Simulation summary

formula, symmetry, method, interband contribution to ε2 at 0.5 eV, interband contribution to ε2 at 0.75 eV, interband contribution to ε2 at 1 eV, interband contribution to ε2 at 1.25 eV, interband contribution to ε2 at 1.5 eV, interband contribution to ε2 at 2 eV
La4MgZn2Al, R-3m, r2SCAN, 29, 23, 33, 34, 30, 23